Q: What does spin-polarised G0W0 from HSE06 give for NiTeO4 [Pnc2] (start: HSE06)?
A: The margin from the conduction edge up to the lowest empty d level by G0W0 from HSE06 is 3.17 eV.

Task: estimate the spin-polarised G0W0 from HSE06 result for MgFeO$_{2}$ [I4$_{1}$/a] (start: HSE06).
Answer: margin from the conduction edge up to the lowest empty d level by G0W0 from HSE06 0.00 eV